{"formula": "monoclinic CdZnBeS₂Se", "sg": "P2₁", "xc": "DFT-PBEsol", "aggregate compressional wave velocity VP [km s⁻¹]": 4.988, "transverse sound velocity vt of the polycrystalline aggregate [km s⁻¹]": 2.606, "ΘD (elastic) [K]": 321.2}